Q: What does r2SCAN+rVV10 give for silver aluminum selenide (AgAlSe2) (P-4m2)?
A: The Ag RMS displacement per axis at 298 K is 0.197 Å, the Al RMS displacement per axis at 298 K is 0.121 Å and the Se RMS displacement per axis at 298 K is 0.131 Å.

Q: What does r2SCAN+rVV10 give for barium sulfide (BaS2) (C2/c)?
A: The Ba RMS displacement per axis at 298 K is 0.118 Å and the S RMS displacement per axis at 298 K is 0.128 Å.

Task: estimate the DFT (r2SCAN) result for Nb2BN (Cmcm).
Answer: Nb RMS displacement per axis at 298 K 0.049 Å, B RMS displacement per axis at 298 K 0.062 Å and N RMS displacement per axis at 298 K 0.061 Å

Task: estimate the r2SCAN+U+rVV10 result for Co(BF4)2 (C2/c).
Answer: Co RMS displacement per axis at 298 K 0.136 Å, B RMS displacement per axis at 298 K 0.137 Å and F RMS displacement per axis at 298 K 0.155 Å

Task: estimate the DFT (r2SCAN) result for Mg2ZnSe2S (Cmc2_1).
Answer: Mg RMS displacement per axis at 298 K 0.119 Å, Zn RMS displacement per axis at 298 K 0.115 Å, Se RMS displacement per axis at 298 K 0.108 Å and S RMS displacement per axis at 298 K 0.103 Å

Task: estimate the DFT (r2SCAN) result for Cu3VTe2Se2 (Cmm2).
Answer: Cu RMS displacement per axis at 298 K 0.118 Å, V RMS displacement per axis at 298 K 0.087 Å, Te RMS displacement per axis at 298 K 0.103 Å and Se RMS displacement per axis at 298 K 0.102 Å

Q: What does r2SCAN+U give for calcium zinc cobalt fluoride (CaZnCoF6) (P-31c)?
A: The Ca RMS displacement per axis at 298 K is 0.090 Å, the Zn RMS displacement per axis at 298 K is 0.093 Å, the Co RMS displacement per axis at 298 K is 0.091 Å and the F RMS displacement per axis at 298 K is 0.115 Å.

Task: estimate the r2SCAN+U result for bartelkeite (PbFeGe3O7(OH)2·H2O).
Answer: Pb RMS displacement per axis at 298 K 0.102 Å, Fe RMS displacement per axis at 298 K 0.080 Å, Ge RMS displacement per axis at 298 K 0.068 Å, O RMS displacement per axis at 298 K 0.095 Å and H RMS displacement per axis at 298 K 0.165 Å